{"compound": "RbH5P2O8", "space_group": "C2/c", "method": "r2SCAN", "hole effective mass m_h* at 17° from the (100) normal [m_e]": 18, "m* of holes at 17° from the c-axis [m_e]": 22}
{"compound": "GeAsTeSe glass (atomic ratio Ge:As:Te:Se = 18:39:28:15)", "method": "r2SCAN+rVV10", "remark": "a learned potential made the glass", "average Z*(As) [e]": 0.40, "average Z*(Ge) [e]": 2.00, "average Z*(Se) [e]": -1.65, "average Z*(Te) [e]": -0.96}
{"compound": "LiMg4Os2H13", "space_group": "P63/mmc", "method": "r2SCAN with HSE06 band edges", "remark": "only lower bounds", "E_C − E_F at the n-type dopability limit [eV]": 1.25}
{"compound": "Rb2LiAsF6", "space_group": "Fm-3m, no. 225", "system": "under uniaxial strain of -3.6% in the [001] direction", "method": "PET-OMat-S+D3(BJ) (machine-learned potential)", "cell volume per atom [A^3/atom]": 14.8}
{"compound": "Ba3SrMo4O16", "space_group": "P-4, no. 81", "system": "temperature: 900, bands: hse06, carriers: electrons, doping: 19", "method": "perturbation theory (r2SCAN+U)", "high-frequency dielectric constant used as input to AMSET": 3.4}
{"compound": "BiVO3F", "space_group": "P2_1/c, no. 14", "method": "r2SCAN+U", "rigidity modulus [GPa]": 37.8, "tensile modulus [GPa]": 94.7, "Poisson ratio (ν)": 0.25, "calculated density [g cm⁻³]": 6.56, "bulk modulus −V(∂P/∂V) [GPa]": 58.7, "universal anisotropy index A^U": 0.86}
{"compound": "Ta27.1Hf1.7O71.2 glass", "method": "r2SCAN+rVV10", "remark": "a learned potential made the glass", "mass density (ρ) [g cm⁻³]": 7.55}
{"compound": "SrCaCu2Sb2", "space_group": "P-3m1, no. 164", "method": "r2SCAN", "imaginary part of the interband dielectric function at 0.5 eV": 0.00, "imaginary part of the interband dielectric function at 0.75 eV": 0.00, "imaginary part of the interband dielectric function at 1 eV": 0.03, "imaginary part of the interband dielectric function at 1.25 eV": 0.25, "imaginary part of the interband dielectric function at 1.5 eV": 1.7, "imaginary part of the interband dielectric function at 2 eV": 19}
{"compound": "RhZn2Ga(0001)", "space_group": "P6_3/mmc, no. 194", "system": "4.0-Å-thick slab", "method": "LDA", "remark": "doubtful", "workfunction [eV]": 4.42}
{"compound": "Ba3As2P4O16", "space_group": "C2/c, no. 15", "system": "vacant O site (Va_O), Wyckoff position 8f (0.18, 0.16, 0.46)", "method": "DD-RSH-CAM", "remark": "further charges may be stable", "(2+/+) charge transition level above the VBM [eV]": 4.21, "(2+/+) charge transition level below the CBM [eV]": 4.18, "(+/0) charge transition level above the VBM [eV]": 4.64, "(+/0) charge transition level below the CBM [eV]": 3.75}
{"compound": "K2Sc2NpO6", "space_group": "C2/m, no. 12", "method": "r2SCAN", "hole eff. mass (b direction) [m_e]": 8.5, "m*_h,a [m_e]": 23}
{"compound": "SiC:H glass (31 at.% Si, 43 at.% C and 26 at.% H, mass density 1.889 g cm⁻³)", "method": "r2SCAN+rVV10", "remark": "a learned potential made the glass", "κ_min (Cahill-Pohl, 300 K) [W m-1 K-1]": 1.4, "Cahill–Pohl κ_min in the high-temperature limit [W m-1 K-1]": 1.9, "longitudinal sound velocity [km/s]": 8.10, "transverse sound velocity [km/s]": 5.07}